Within DFT-r2SCAN, Y2Nb3Si4 in Pnma is found to have a total spin moment per formula unit of 0.00 μB. Within DFT-r2SCAN, Fr4CuSi2O7 in P-1 is found to have a total spin moment per formula unit of 0.00 μB. Within DFT-HSE06, MnCo7 in Fm-3m is found to have a total spin moment per formula unit of 16.18 μB. Within DFT-r2SCAN, K2ZnTe2 in Ibam, orthorhombic is found to have a total spin moment per formula unit of 0.00 μB. Co5PtAl2 in Amm2 was studied in N12 (remark: another spin order may be lower), where its total spin moment per formula unit equals 6.10 μB. Within DFT-r2SCAN, NiIrPt2 in Cmmm, orthorhombic is found to have a total spin moment per formula unit of 1.55 μB. Within DFT-r2SCAN, CaMnBr5Cl in P1 (remark: another spin order may be lower) is found to have a total spin moment per formula unit of 3.00 μB. Sc2Si4O11 in P21/c was studied in DFT-r2SCAN, where its total spin moment per formula unit equals 0.00 μB. Within DFT-r2SCAN, BaRhAsO6 in P312, trigonal (remark: other calculations of this phase find no net moment) is found to have a total spin moment per formula unit of 2.00 μB. Within DFT-r2SCAN, Ti4Ge3Sb5 in P-42m, tetragonal is found to have a total spin moment per formula unit of 0.00 μB. Within DFT-r2SCAN, Mg3Ir in P6_3cm, hexagonal is found to have a total spin moment per formula unit of 0.00 μB. Nb2Re2STe7 in P3m1, trigonal was studied in DFT-r2SCAN (remark: doubtful; another spin order may be lower), where its total spin moment per formula unit equals 3.13 μB.